DFT results

Compound & Space group & System & Theory & Remark & Result \\
\hline
ZnInGeAs$_3$ & Cm, monoclinic & Al$_\text{Zn}$ & hybrid DFT (HSE06) & further charges may be stable & charge-state transition level (+1/0) referenced to the VBM 0.30 eV; charge-state transition level (+1/0) under the CBM 0.00 eV \\
polar orthorhombic hafnium oxide & Pca2$_1$, orthorhombic & F$_\text{O}$-Sc$_\text{Hf}$ & DFT (r2SCAN) & - & charge-state transition level (+1/0) referenced to the VBM -0.13 eV; charge-state transition level (0/-2) referenced to the VBM 4.82 eV \\
alpha-Al2O3 & R-3c & N on O's site next to Y on Al's site & hybrid DFT (HSE06) & - & charge-state transition level (+1/0) referenced to the VBM 1.79 eV; charge-state transition level (+1/0) under the CBM 6.31 eV; charge-state transition level (0/-1) referenced to the VBM 3.28 eV; charge-state transition level (0/-1) under the CBM 4.83 eV \\